DFT results

Crystal & Space group & Theory & Spectral reflectance R(λ) at 450 nm [%] & Spectral reflectance R(λ) at 550 nm [%] & Spectral reflectance R(λ) at 633 nm [%] & Spectral reflectance R(λ) at 650 nm [%] \\
\hline
Sm2Pt6P3 & I41/amd & r²SCAN & 40 & 48 & 50 & 50 \\
Ac2RhSi3 & Fmmm & r²SCAN & 45 & 48 & 46 & 45 \\
MgIr2Si2 & I4/mmm & r²SCAN & 57 & 57 & 56 & 56 \\
AmN & Fm-3m & r²SCAN & 28 & 20 & 20 & 21 \\
Mg2AgAl3 & P63/mmc & r²SCAN & 77 & 76 & 77 & 77 \\
Ca3PdZn & P21/m & r²SCAN & 50 & 63 & 68 & 68 \\
VMoIrSi & F-43m & r²SCAN & 60 & 63 & 60 & 59 \\
Au5In4Sn & I4/m & r²SCAN & 85 & 85 & 83 & 83 \\
CaCrCuAs2 & I-4m2 & r²SCAN & 35 & 34 & 34 & 34 \\
Y3MgIn4Te8 & R-3m & r²SCAN+rVV10 & 42 & 38 & 34 & 34 \\
CaNiZnGe2 & I-4m2 & r²SCAN & 52 & 40 & 36 & 36 \\
Y2Pt12Si7 & P-3 & r²SCAN & 44 & 47 & 53 & 54 \\
Sr2Ni2Zn15 & R-3m & r²SCAN & 65 & 67 & 68 & 68 \\
Sc6VBi2 & P-62m & r²SCAN & 40 & 44 & 49 & 49 \\
YbCu4Ga8 & I4/mmm & r²SCAN & 71 & 72 & 73 & 73 \\
FeCoPdPt & I-4m2 & r²SCAN & 62 & 64 & 65 & 65 \\